Simulation summary

We ran r2SCAN with HSE06 band edges on Zr on Dy's site in DyMoO4Cl [C2/m] (remark: further charges may be stable) and found that its PL FWHM (300 K, hole capture, initial charge 0) is 0.72 eV.
When PtIn2 deposited on 6H-SiC(000-1) is calculated with DFT-r2SCAN, the interfacial energy per unit area (γ_int) is 1.71 J/m^2.
When tetragonal ZrPtCuSi2 [I-4m2] is calculated with DFT-r2SCAN, the imaginary part of the interband dielectric function at 3 eV is 15 and the imaginary part of the interband dielectric function at 5 eV is 10.
We ran DFT (LDA) on triclinic Sn2HgBi2(100) [P-1] (slab thickness = 17.6 Å) and found that its DOS within ~0.2 eV of EF is 0.489 states/eV per atom.